Simulation summary

Compound  Symmetry  Functional  Result
Ga3AlP3As  R3m  GFN1-xTB (tight binding)  unit cell volume (hexagonal axes) 536.8 Å³; number of formula units Z 3
trigonal NiRhRuO$_{6}$  P$\bar{3}$1c  r2SCAN+U  unit cell volume 188.8 Å³; number of formula units Z 2